ZrSi₂(021) on top of cubic La₂O₃(110) was studied in r2SCAN+rVV10, where its shortest film–substrate distance equals 1.71 Å and its interface dipole equals 3.09 eV.
Within DFT (r2SCAN), ZrFe₄Ga₈ (I4/mmm) is found to have a Drude plasma frequency of 2.45 eV, an rms band velocity at the Fermi level of 2.78 ×10⁵ m/s, a λ × ρ0 of 25.1 ×10⁻¹⁶ Ω m², a min. plasma freq. of 2.21 eV, a max. plasma freq. of 2.56 eV and an electrical resistivity times electron mean free path (ρ·λ) for transport along the best axis of 23.7 ×10⁻¹⁶ Ω m².
SiGe₄C (P3m1) (at 1.5 GPa) was studied in GFN1-xTB (tight binding) (remark: without LO-TO splitting), where its highest-frequency Γ mode without LO–TO splitting equals 529 1/cm.
Within DFT (r2SCAN), Hf₆FeAl₂ (P6̄2m) is found to have a magnetic moment per atom of 0.00 μ_B/atom.
DyErO2Br2 (P4mm) was studied in r2SCAN+rVV10 shifted to the HSE06 gap, where its long-wavelength refractive index equals 1.99, its high-frequency dielectric constant equals 3.95, its refractive index at a wavelength of 589 nm equals 2.03, its Δn(λ → ∞) equals 0.096, its refractive-index anisotropy at 589 nm equals 0.104 and its Abbe no. equals 39.
Within DFT (r2SCAN), the Ca 2p core level of Ca3Ni2Ga2 (Pbcm) (reference: calcium, in space group 225) is found to have a BE relative to EF of 345.24 eV, a core-level shift of -0.96 eV, an initial-state term of the binding energy shift ΔEB of -1.34 eV and a core-hole screening contribution to the binding energy shift of 0.37 eV.
CoFeF4 (Pnc2) was studied in r2SCAN+U, where its antiferromagnetic-to-paramagnetic transition temperature equals 51 K, its mean-field ordering temperature equals 67 K, its asymptotic Curie temperature equals -58 K, its spin-wave bandwidth equals 11 meV and its spin-wave velocity along the fastest direction equals 3.2 km/s.
A Se_O center (site 1 of 4) in Sr₂GeO₄ (P2₁/c) (1 in 16) was studied in hybrid DFT (HSE06), where its calculated max. energy gap near EF equals 4.535 eV and its calculated highest occupied to lowest unoccupied eigenvalue gap equals 4.535 eV.
SrC₄O₄·3H₂O (P1̄) was studied in hybrid DFT (HSE06), where its calculated smallest valence-to-conduction band separation at the same k-point equals 3.93 eV and its calculated SOC-corrected band gap equals 3.87 eV.
Within r2SCAN+rVV10, C19H9F6O3P (R-3c) is found to have a shortest C–H distance of 1.08 Å, a shortest C–O distance of 1.37 Å, a smallest carbon–carbon separation d_min of 1.38 Å and a shortest P–F distance of 1.62 Å.
Within DFT (r2SCAN), K2CaSi2O5(CO3) (P6322) is found to have an energy above the convex hull of 0.0 meV atom⁻¹, a cohesive energy Ec of 5.77 eV atom⁻¹ and a D_calc of 2.66 g/cm3.
Within DFT (r2SCAN), Sr₂MgZn₅ (Cmcm) is found to have a C_abs/V of a small sphere in water (400–700 nm) of 26 μm²/μm³ and a C_abs/V of a small sphere in water (700–1350 nm) of 3.8 μm²/μm³.
Electrons in Ba2YInO5 (Cmc21) was studied in r2SCAN + spin-orbit coupling, where its largest ratio of power factor to scattering time at room temperature equals 2.6 ×10¹⁰ W/(m K² s), its largest ratio of power factor to scattering time at 600 K equals 7.3 ×10¹⁰ W/(m K² s) and its largest ratio of power factor to scattering time at 900 K equals 13 ×10¹⁰ W/(m K² s).
YScMn₂Si₂C (Cm) was studied in DFT (r2SCAN), where its occupation n_4d per Y atom equals 2.2, its occupation n_3d per Sc atom equals 1.8, its occupied Sc 3d band center relative to the Fermi level equals -2.38 eV, its occupation n_3d per Mn atom equals 5.8, its occupied Mn 3d band center relative to the Fermi level equals -2.76 eV and its occupation n_3p per Si atom equals 3.2.
A V_Ga center in Ga₂₇As₂₆N (P1) (site 1a at 0.52 0.04 0.84, in the growth that favours it most) was studied in r2SCAN with HSE06 band edges, where its E_form (EF at midgap) equals 3.30 eV.
Within DFT (r2SCAN), LiBi₂IrO₆ (P2₁/c) is found to have an energy above the convex hull of 7 meV atom⁻¹, a cohesive energy Ec of 4.33 eV atom⁻¹, a D_calc of 9.36 g/cm3 and an E_form (SOC) of -1.214 eV atom⁻¹.